At the r2SCAN level, monoclinic nickel cobalt oxide (Ni<sub>2</sub>Co<sub>3</sub>O<sub>8</sub>) [C2/m] shows a unit cell volume of 239.7 Å³ and a number of atoms in the cell of 26.